First-principles data

rVV10 gives C10H8As3O6V (C2) a theoretical bandgap of 1.64 eV.
r2SCAN+rVV10 predicts that Ba6TeSe4 (Cmcm) (at 300 K) (remark: metallic, and in good metals electrons carry most of the heat; the lattice part leaves out scattering by electrons, so may be too high) has a lattice thermal conductivity along the a axis within a single 100 nm grain of 2.0 W/m·K, a κ_L ∥ b (within one 100 nm grain) of 1.0 W/m·K and a lattice thermal conductivity along the c axis within a single 100 nm grain of 0.69 W/m·K.
r2SCAN predicts that Pd2ZnIn2 (P-3m1) has a reflectivity at 450 nm of 54 %, a reflectivity at 550 nm of 50 %, a reflectivity at 633 nm of 47 % and a reflectivity at 650 nm of 46 %.
DD-r2SCANH predicts that the V_P^{0} defect (site 1 of 2) in Al5P3As2 (C2) (30-atom cell) has a theoretical electronic gap between occupied and empty levels of 1.041 eV, a total spin magnetic moment of the cell of 0.999 μ_B and a maximum spin magnetic moment on a single atom of 0.068 μ_B.
r2SCAN gives Sc5RuCu4 (P4/mmm) a theoretical bandgap of 0.00 eV.
PET-OMat-S+D3(BJ) (machine-learned potential) gives the Ti_Y defect in double perovskite Ba2YSbO6 (Fm-3m) (1 in 4) a ΔE_sub of 2.03 eV.
r2SCAN and HSE06 predicts that Gd2HfO5 (Cmcm) has a max. polar LO freq. of 758 cm^-1.
r2SCAN predicts that a random solid solution of Y0.5Ca0.5Ge (Cmcm) has a cell volume per atom of 23.5 A^3/atom.
r2SCAN predicts that ZrPtAl (P-62c) has a G of 54.4 GPa, an elastic modulus of 147 GPa, a Poisson ratio (ν) of 0.35, a density of 9.78 g/cc, an incompressibility K of 166 GPa and an A^U of 4.3.
r2SCAN+rVV10 gives the (11-20) surface of Ge5Te4Se (R3m) a surface energy per unit area of 0.46 J/m2.
r2SCAN+rVV10 gives CsFeP2S7 (C2) a density of states effective mass for electrons of 6.1 m_0, an effective density of states in the conduction band at 300 K of 3.8e+20 cm^-3, an E(next same-spin CB) − E(lowest CB) of 0.13 eV, an effective mass of holes of 2.9 m_0, a m_h* (DOS) of 2.5 m_0 and an effective DOS N_v (T = 300 K) of 9.6e+19 cm^-3.
r2SCAN+rVV10 gives Rb2Ag2ZrSe2S2 (C2) an electric field gradient V_zz at Rb of 1.59 ×10²¹ V/m², a quadrupole asymmetry parameter for rubidium of 0.82, an absolute value of the nuclear quadrupole coupling constant of rubidium of 5.14 MHz, a highest nuclear quadrupole resonance frequency of rubidium of 2.85 MHz, an electric field gradient V_zz at Zr of 1.30 ×10²¹ V/m² and a quadrupole asymmetry parameter for zirconium of 0.71.
RPBE gives TaB (Cmcm) a ΔE(*H) − ΔE(*CH3) (GGA-RPBE) of -0.80 eV.
HSE06 + SOC gives holes in SnSe2 (Fd-3m) a thermoelectric power (TEP) at 900 K with doping of 1e+18 per cubic centimetre of 41 μV K⁻¹, a thermoelectric power (TEP) at 900 K with doping of 1e+19 per cubic centimetre of 574 μV K⁻¹, a thermoelectric power (TEP) at 900 K with doping of 1e+20 per cubic centimetre of 411 μV K⁻¹ and a thermoelectric power (TEP) at 900 K with doping of 1e+21 per cubic centimetre of 215 μV K⁻¹.
PET-OMAD-S (machine-learned potential) gives MgHg3S4 (C2/m) a formation energy per atom of -0.41 eV/atom.
r2SCAN predicts that CrNi3Pd12 (P4/mmm) has a minimum nickel–palladium bond distance d_min of 2.70 Å, a nearest-neighbour spacing d(Pd–Pd) of 2.70 Å and a minimum chromium–palladium bond distance d_min of 2.72 Å.